{"formula": "orthorhombic La1 Na1 Sr2 Te4", "sg": "Cmmm", "xc": "DFT-r2SCAN", "total magnetic moment per formula unit [μB]": 0.00}
{"formula": "scheelite-type silver pertechnetate", "xc": "DFT-PBE", "total magnetic moment per formula unit [μB]": 0.00}